Ba8Ni6N7 in #15; r2SCAN meta-GGA; net moment 0.05 μB per atom
Co4PdMn in #8; r2SCAN meta-GGA; net moment 1.81 μB per atom